DFT results

Sr2Pd4AuBi3 [P-4m2] / r2SCAN+rVV10 / density 9.85 g/cm^3
Zr2IrSn [Pmn21] / r²SCAN / density 9.72 g/cm^3 / E_compound − E_competing phases 95 meV/atom / atomization energy per atom 6.15 eV per atom / N(E_F) 0.70 per eV per atom
orthorhombic Sn₂Ag₃ [No. 64] / r2SCAN+rVV10 / density 8.81 g/cm^3 / E_compound − E_competing phases 134 meV/atom / atomization energy per atom 3.15 eV per atom / N(E_F) 0.34 per eV per atom
NdIrGe [Pnma] / r²SCAN / density 11.37 g/cm^3 / E_compound − E_competing phases 9 meV/atom / N(E_F) 0.47 per eV per atom
monoclinic Al₅As₃Se₃ [No. 8] / r²SCAN / density 3.78 g/cm^3 / E_compound − E_competing phases 24 meV/atom / atomization energy per atom 3.88 eV per atom
monoclinic Bi₃Sb₂Te₂ [No. 12] / r2SCAN+rVV10 / density 7.92 g/cm^3 / E_compound − E_competing phases 99 meV/atom / atomization energy per atom 2.64 eV per atom / N(E_F) 0.46 per eV per atom
trigonal ZnGeTeO₆ [No. 149] / r²SCAN / density 6.19 g/cm^3 / E_compound − E_competing phases 5 meV/atom / atomization energy per atom 4.16 eV per atom
orthorhombic Bi₂La₃Te [No. 71] / r2SCAN+rVV10 / density 7.51 g/cm^3 / E_compound − E_competing phases -1 meV/atom / atomization energy per atom 4.89 eV per atom / N(E_F) 0.36 per eV per atom